| compound | symmetry | functional | remark | result |
|---|---|---|---|---|
| Pd2Au | I4/mmm | OFR2 | - | unit-cell volume (6 atoms) 92.62 Å³ |
| MnNiP | P-62m | PET-OMat-S (machine-learned potential) | - | unit-cell volume 101.9 Å³; number of atoms in the cell 9 |
| B20 CoSi | P213 | r2SCAN+D4 | - | unit-cell volume 83.44 Å³; number of formula units Z 4 |
| ordered Mg₀.₂Hg₀.₈Te | R3m | PET-MAD-S 1.6 (machine-learned potential) | - | unit-cell volume (hexagonal axes, 30 atoms) 1055 Å³ |
| Sr2OsGa | R3m | SevenNet-l3i5 (machine-learned potential) | - | unit-cell volume (hexagonal axes) 418.3 Å³; number of formula units Z 3 |
| lithium aluminum antimonide Li₃Al₂Sb₂ | C2/m | SevenNet-0 (machine-learned potential) | doubtful: it relaxed to a cell whose proportions differ from the given one's by over 8% | unit-cell volume (14 atoms) 309.2 Å³; volume per atom 22.09 Å³ |
| Co-Ni-Cu compound CoNiCu₂ | R3̄m | EAM (force field) | - | unit-cell volume (hexagonal axes) 136.5 Å³; number of atoms in the cell 12; volume per atom 11.38 Å³ |
| C₁₈H₁₄O₂S₂ | P1̄ | r2SCAN+rVV10 | - | unit-cell volume (36 atoms) 363.7 Å³; volume per atom 10.10 Å³ |